{"compound": "Fe0.56Co0.19W0.1B0.15 metallic glass", "method": "r2SCAN", "remark": "a learned potential made the glass", "phonon heat capacity C_v(500 K) in the harmonic approximation [J/g·K]": 0.379, "phonon heat capacity C_v(600 K) in the harmonic approximation [J/g·K]": 0.385}
{"compound": "amorphous hafnium zirconium aluminum oxynitride (Zr/(Hf+Zr+Al) = 0.34, Al/(Hf+Zr+Al) = 0.16, N/(N+O) = 0.23)", "method": "r2SCAN+rVV10", "remark": "a learned potential made the glass", "phonon heat capacity C_v(100 K) in the harmonic approximation [J/g·K]": 0.132, "phonon heat capacity C_v(150 K) in the harmonic approximation [J/g·K]": 0.202, "phonon heat capacity C_v(200 K) in the harmonic approximation [J/g·K]": 0.258, "phonon heat capacity C_v(250 K) in the harmonic approximation [J/g·K]": 0.301, "phonon heat capacity C_v(300 K) in the harmonic approximation [J/g·K]": 0.333, "phonon heat capacity C_v(400 K) in the harmonic approximation [J/g·K]": 0.374}
{"compound": "amorphous As38Ge29Se33", "method": "r2SCAN+rVV10", "remark": "a learned potential made the glass", "phonon heat capacity C_v(500 K) in the harmonic approximation [J/g·K]": 0.323, "phonon heat capacity C_v(600 K) in the harmonic approximation [J/g·K]": 0.325}
{"compound": "a-Hf0.43Ta0.3Lu0.27O2.02", "method": "r2SCAN+rVV10", "remark": "a learned potential made the glass", "phonon heat capacity C_v(100 K) in the harmonic approximation [J/g·K]": 0.121, "phonon heat capacity C_v(150 K) in the harmonic approximation [J/g·K]": 0.175, "phonon heat capacity C_v(200 K) in the harmonic approximation [J/g·K]": 0.217, "phonon heat capacity C_v(250 K) in the harmonic approximation [J/g·K]": 0.248, "phonon heat capacity C_v(300 K) in the harmonic approximation [J/g·K]": 0.272, "phonon heat capacity C_v(400 K) in the harmonic approximation [J/g·K]": 0.302}
{"compound": "amorphous Ta64Zr20Ti16 oxide", "method": "r2SCAN+rVV10", "remark": "a learned potential made the glass", "phonon heat capacity C_v(500 K) in the harmonic approximation [J/g·K]": 0.407, "phonon heat capacity C_v(600 K) in the harmonic approximation [J/g·K]": 0.422}
{"compound": "a-Ge0.32Te0.21Se0.28S0.19", "method": "r2SCAN+rVV10", "remark": "a learned potential made the glass", "phonon heat capacity C_v(500 K) in the harmonic approximation [J/g·K]": 0.311, "phonon heat capacity C_v(600 K) in the harmonic approximation [J/g·K]": 0.313}
{"compound": "a-Al0.51Ti0.49O1.75", "method": "r2SCAN+rVV10", "remark": "a learned potential made the glass", "phonon heat capacity C_v(100 K) in the harmonic approximation [J/g·K]": 0.224, "phonon heat capacity C_v(150 K) in the harmonic approximation [J/g·K]": 0.387, "phonon heat capacity C_v(200 K) in the harmonic approximation [J/g·K]": 0.525, "phonon heat capacity C_v(250 K) in the harmonic approximation [J/g·K]": 0.635, "phonon heat capacity C_v(300 K) in the harmonic approximation [J/g·K]": 0.719, "phonon heat capacity C_v(400 K) in the harmonic approximation [J/g·K]": 0.831}
{"compound": "amorphous aluminum niobium oxide (Nb/(Al+Nb) = 0.44)", "method": "r2SCAN+rVV10", "remark": "a learned potential made the glass", "phonon heat capacity C_v(500 K) in the harmonic approximation [J/g·K]": 0.720, "phonon heat capacity C_v(600 K) in the harmonic approximation [J/g·K]": 0.752}